Calculated properties

We ran DFT-r2SCAN on Zr3Pd2Al4 in C2/m and found that its absorptive part ε_2 of the interband dielectric function averaged from 800 to 2500 nm is 33.
When FeRh2Pt in Pmm2 is calculated with DFT-r2SCAN, the absorptive part ε_2 of the interband dielectric function averaged from 800 to 2500 nm is 75.
We ran DFT-r2SCAN on Er5Si3C in P6_3/mcm and found that its absorptive part ε_2 of the interband dielectric function averaged from 800 to 2500 nm is 22.
When Nb2Ni9Zn in P4/mmm is calculated with DFT-r2SCAN, the absorptive part ε_2 of the interband dielectric function averaged from 800 to 2500 nm is 49.
We ran DFT-r2SCAN on CuAg2Zn in Imm2 and found that its absorptive part ε_2 of the interband dielectric function averaged from 800 to 2500 nm is 37.
When Pd5Bi2 in Cccm is calculated with DFT-r2SCAN, the absorptive part ε_2 of the interband dielectric function averaged from 800 to 2500 nm is 46.
We ran DFT-r2SCAN on SrMg4Au5 in P4/mmm and found that its absorptive part ε_2 of the interband dielectric function averaged from 800 to 2500 nm is 35.
We ran DFT-r2SCAN on BaGaGe in P6_3/mmc and found that its absorptive part ε_2 of the interband dielectric function averaged from 800 to 2500 nm is 9.8.
When In2Nb3S6 in R32 is calculated with r2SCAN+rVV10, the absorptive part ε_2 of the interband dielectric function averaged from 800 to 2500 nm is 3.6.
We ran DFT-r2SCAN on Sc2Pt4AlSi3 in P-4m2 and found that its absorptive part ε_2 of the interband dielectric function averaged from 800 to 2500 nm is 25.
When LaY2RhAl3Si2 in Amm2 is calculated with DFT-r2SCAN, the absorptive part ε_2 of the interband dielectric function averaged from 800 to 2500 nm is 18.
When Ni2Pt2Cu in Immm is calculated with DFT-r2SCAN, the absorptive part ε_2 of the interband dielectric function averaged from 800 to 2500 nm is 60.
We ran DFT-r2SCAN on WIr2 in Cmcm and found that its absorptive part ε_2 of the interband dielectric function averaged from 800 to 2500 nm is 59.
We ran DFT-r2SCAN on Ti4N in Cmmm and found that its absorptive part ε_2 of the interband dielectric function averaged from 800 to 2500 nm is 32.
When Sr2ZrPd3As4 in P-4m2 is calculated with DFT-r2SCAN, the absorptive part ε_2 of the interband dielectric function averaged from 800 to 2500 nm is 13.
When Ca3YZr2N6 in C2/m is calculated with DFT-r2SCAN, the absorptive part ε_2 of the interband dielectric function averaged from 800 to 2500 nm is 5.5.
When Zr4Ag5 in I4/mmm is calculated with DFT-r2SCAN, the absorptive part ε_2 of the interband dielectric function averaged from 800 to 2500 nm is 40.
We ran DFT-r2SCAN on LaPdAlSi2 in I-4m2 and found that its absorptive part ε_2 of the interband dielectric function averaged from 800 to 2500 nm is 33.
When platinum in I4/mmm is calculated with DFT-r2SCAN, the absorptive part ε_2 of the interband dielectric function averaged from 800 to 2500 nm is 73.
When TiCu2Ga3 in Cmmm is calculated with DFT-r2SCAN, the absorptive part ε_2 of the interband dielectric function averaged from 800 to 2500 nm is 23.
When Pd5ZnP in P4/mmm is calculated with DFT-r2SCAN, the absorptive part ε_2 of the interband dielectric function averaged from 800 to 2500 nm is 32.
We ran DFT-r2SCAN on MoPt4Cu in C2/m and found that its absorptive part ε_2 of the interband dielectric function averaged from 800 to 2500 nm is 66.
We ran DFT-r2SCAN on Pt3Ga2S2 in R-3m and found that its absorptive part ε_2 of the interband dielectric function averaged from 800 to 2500 nm is 31.
We ran DFT-r2SCAN on Co4Al11 in P-1 and found that its absorptive part ε_2 of the interband dielectric function averaged from 800 to 2500 nm is 31.